DFT results

CsIn2PuCl6 [P1]; r2SCAN+rVV10; magnetic moment 5.0 μB per formula unit
FeCN3H6S2 [C2/c]; r2SCAN+rVV10; magnetic moment 0.00 μB/formula unit